compound; space group; method; result
TcO₂F₃; P1̄, No. 2; r2SCAN+rVV10; "⟨V_Bader⟩(Tc) 8.7 Å³; ⟨V_Bader⟩(O) 16.0 Å³; ⟨V_Bader⟩(F) 14.0 Å³"
SnSb₄Se₇; P2₁/m, No. 11; r2SCAN+rVV10; "⟨V_Bader⟩(Sn) 24.1 Å³; ⟨V_Bader⟩(Sb) 24.2 Å³; ⟨V_Bader⟩(Se) 30.5 Å³"